Simulation summary

amorphous silicon calcium yttrium oxide (Ca/(Si+Ca+Y) = 0.17, Y/(Si+Ca+Y) = 0.11) by r2SCAN+rVV10 (remark: a learned potential made the glass) → harmonic heat capacity (500 K) 0.861 J/(g K), harmonic heat capacity (600 K) 0.910 J/(g K)
amorphous hafnium niobium oxide (Nb/(Hf+Nb) = 0.35) by r2SCAN+rVV10 (remark: a learned potential made the glass) → harmonic heat capacity (100 K) 0.133 J/(g K), harmonic heat capacity (150 K) 0.200 J/(g K), harmonic heat capacity (200 K) 0.253 J/(g K), harmonic heat capacity (250 K) 0.293 J/(g K), harmonic heat capacity (300 K) 0.323 J/(g K), harmonic heat capacity (400 K) 0.361 J/(g K)
amorphous Ge-Se-In-Te (27 at.% Se, 13 at.% In and 12 at.% Te, balance Ge) by r2SCAN+rVV10 (remark: a learned potential made the glass) → harmonic heat capacity (100 K) 0.207 J/(g K), harmonic heat capacity (150 K) 0.244 J/(g K), harmonic heat capacity (200 K) 0.261 J/(g K), harmonic heat capacity (250 K) 0.270 J/(g K), harmonic heat capacity (300 K) 0.276 J/(g K), harmonic heat capacity (400 K) 0.281 J/(g K)
amorphous tin zinc aluminum oxide (Zn/(Sn+Zn+Al) = 0.34, Al/(Sn+Zn+Al) = 0.16) by r2SCAN+rVV10 (remark: a learned potential made the glass) → harmonic heat capacity (100 K) 0.180 J/(g K), harmonic heat capacity (150 K) 0.269 J/(g K), harmonic heat capacity (200 K) 0.340 J/(g K), harmonic heat capacity (250 K) 0.394 J/(g K), harmonic heat capacity (300 K) 0.434 J/(g K), harmonic heat capacity (400 K) 0.485 J/(g K)